B5Os3Sr2 in C2; r2SCAN; resistivity times mean free path along worst axis: 38.4 ×10⁻¹⁶ Ω m²
Cu4MnPd5 in P4/mmm; r2SCAN; resistivity times mean free path along worst axis: 15.6 ×10⁻¹⁶ Ω m²
Ba3Sr3ZnIn2 in P-62m; r2SCAN; resistivity times mean free path along worst axis: 53.6 ×10⁻¹⁶ Ω m²; spin polarisation of current: -2 %
Ga4HfV2 in I4/mmm; r2SCAN; resistivity times mean free path along worst axis: 126 ×10⁻¹⁶ Ω m²
Al9Ca2Sr3 in R-3m; r2SCAN; resistivity times mean free path along worst axis: 85.1 ×10⁻¹⁶ Ω m²
CoFe3Zr2 in R-3m; r2SCAN; resistivity times mean free path along worst axis: 12.8 ×10⁻¹⁶ Ω m²; spin polarisation of current: 17 %
TaW in Imma; r2SCAN; resistivity times mean free path along worst axis: 11.0 ×10⁻¹⁶ Ω m²
CaGa2Si2Sr in P63/mmc; r2SCAN; resistivity times mean free path along worst axis: 24.6 ×10⁻¹⁶ Ω m²
CaGaSb in Cmcm; r2SCAN+rVV10; resistivity times mean free path along worst axis: 352 ×10⁻¹⁶ Ω m²
B2CuY2 in Cmmm; r2SCAN; resistivity times mean free path along worst axis: 15.7 ×10⁻¹⁶ Ω m²; spin polarisation of current: 3 %
InPd3Sn2 in Cmcm; r2SCAN; resistivity times mean free path along worst axis: 14.4 ×10⁻¹⁶ Ω m²
V4GaSnN2 in P-6m2; r2SCAN; resistivity times mean free path along worst axis: 111 ×10⁻¹⁶ Ω m²
Cu2Eu in Imma; r2SCAN; resistivity times mean free path along worst axis: 20.5 ×10⁻¹⁶ Ω m²; spin polarisation of current: -21 %
Rb3Te6Th2Y in C2/m; r2SCAN+rVV10; resistivity times mean free path along worst axis: 118 ×10⁻¹⁶ Ω m²
Mg2PdPt in I4/mmm; r2SCAN; resistivity times mean free path along worst axis: 14.5 ×10⁻¹⁶ Ω m²
CuLa4Si3 in Pmm2; r2SCAN; resistivity times mean free path along worst axis: 98.3 ×10⁻¹⁶ Ω m²; spin polarisation of current: 33 %
Ca6LaZn2 in C2/m; r2SCAN; resistivity times mean free path along worst axis: 42.1 ×10⁻¹⁶ Ω m²
La2MgPt3Sn4 in P-4m2; r2SCAN; resistivity times mean free path along worst axis: 31.7 ×10⁻¹⁶ Ω m²
CaSi8Y3 in P-4m2; r2SCAN; resistivity times mean free path along worst axis: 27.9 ×10⁻¹⁶ Ω m²
Ge3La4Ni in Pmm2; r2SCAN; resistivity times mean free path along worst axis: 266 ×10⁻¹⁶ Ω m²
C2GaInV4 in P-6m2; r2SCAN; resistivity times mean free path along worst axis: 22.8 ×10⁻¹⁶ Ω m²
GaMgSr2 in P4/mmm; r2SCAN; resistivity times mean free path along worst axis: 25.5 ×10⁻¹⁶ Ω m²
Mg2Ni2Y5 in Cmce; r2SCAN; resistivity times mean free path along worst axis: 39.9 ×10⁻¹⁶ Ω m²
SSbSc3 in C2/c; r2SCAN; resistivity times mean free path along worst axis: 39.3 ×10⁻¹⁶ Ω m²
CaIr4Si4Zr in P4/mmm; r2SCAN; resistivity times mean free path along worst axis: 26.6 ×10⁻¹⁶ Ω m²
Sc2NiZn3 in R-3m; r2SCAN; resistivity times mean free path along worst axis: 11.5 ×10⁻¹⁶ Ω m²
Mo6ScW5 in Immm; r2SCAN; resistivity times mean free path along worst axis: 9.03 ×10⁻¹⁶ Ω m²
Ba2GaInPt6 in R-3m; r2SCAN; resistivity times mean free path along worst axis: 143 ×10⁻¹⁶ Ω m²
LaSnSb2 in P4/nmm; r2SCAN+rVV10; resistivity times mean free path along worst axis: 30.2 ×10⁻¹⁶ Ω m²
La8Sb5Sn in I-4; r2SCAN+rVV10; resistivity times mean free path along worst axis: 28.5 ×10⁻¹⁶ Ω m²
As2C2NbV3 in P3m1; r2SCAN; resistivity times mean free path along worst axis: 13.5 ×10⁻¹⁶ Ω m²
PrCd2 in P6/mmm; r2SCAN; resistivity times mean free path along worst axis: 16.5 ×10⁻¹⁶ Ω m²